{"formula": "BaFe(PO₄)F₂", "sg": "#14", "xc": "r²SCAN+U", "formation energy [eV/atom]": -2.9}
{"formula": "Nb₃GaN", "sg": "#63", "xc": "HSE06", "formation energy [eV/atom]": -0.8}
{"formula": "NiGe₂O₅", "sg": "#2", "xc": "HSE06", "formation energy [eV/atom]": -1.6}
{"formula": "Ca₆RhPt", "sg": "#163", "xc": "r²SCAN", "formation energy [eV/atom]": -0.4}